Simulation summary

Crystal & Space group & Theory & Remark & Result \\
\hline
As$_{2}$CsGaRb$_{2}$ & Ibam & r2SCAN+rVV10 & - & unit cell volume 846.0 Å³; number of atoms in the cell 24 \\
MgPt$_{2}$Si & Cmcm & DFT (r2SCAN) & - & unit cell volume 246.4 Å³; number of formula units Z 4 \\
CsLiS$_{3}$Th & Cmcm & r2SCAN+rVV10 & - & volume of the unit cell (24 atoms) 675.4 Å³ \\
La$_{4}$S$_{4}$SeTe & C2/m & HISS & - & unit-cell volume (20 atoms) 692.3 Å³ \\
CsO$_{3}$P & P2$_{1}$/c & DFT (r2SCAN) & - & cell volume (40 atoms) 746.8 Å³ \\
GaN & Fmm2 & DFT (LDA) & doubtful: it relaxed to a cell whose proportions differ from the given one's by over 8% & unit cell volume 102.9 Å³; number of atoms in the cell 8 \\
antifluorite Li2Te & Fm-3m & CHGNet 0.3.0 (machine-learned potential) & - & unit cell volume 275.1 Å³; number of formula units Z 4 \\
CsIO3 & R3m & BEEF-vdW & - & unit cell volume (hexagonal axes, Z = 3) 349.1 Å³; volume per atom 23.27 Å³ \\
Al$_{4}$As$_{3}$In$_{2}$P$_{3}$ & P3m1 & PET-OMAD-S (machine-learned potential) & - & unit cell volume (Z = 1) 279.1 Å³ \\
Hf$_{6}$NZr$_{2}$ & Fm-3m & DFT (r2SCAN) & - & volume of the conventional unit cell 731.5 Å³; number of atoms in the cell 36; volume per atom 20.32 Å³ \\
MgO & - & SCAN & - & conventional cell volume 74.27 Å³; number of formula units Z 4 \\
HfTi2N2 & Immm & DFT (r2SCAN) & - & unit cell volume 123.0 Å³; number of atoms in the cell 10; volume per atom 12.30 Å³ \\
O$_{6}$TaV$_{2}$ & Amm2 & r2SCAN+U & - & volume of the unit cell 383.8 Å³; number of atoms in the cell 36; volume per atom 10.66 Å³ \\
Mo$_{4}$S$_{10}$W & Cm & PET-OMat-S+D3(BJ) (machine-learned potential) & - & volume of the unit cell 524.9 Å³; number of formula units Z 2 \\
Sb$_{3}$SnZr$_{5}$ & P6$_{3}$/mcm & DFT (r2SCAN) & - & unit cell volume (Z = 2) 398.2 Å³ \\
O$_{2}$Si & C2 & DFT (PBEsol) & - & cell volume (24 atoms) 348.0 Å³ \\